Ca₃Cl₂Cu₂O₄ (I4/mmm, no. 139) was studied in PET-OMat-S (machine-learned potential), where its cell volume (22 atoms) equals 327.3 Å³.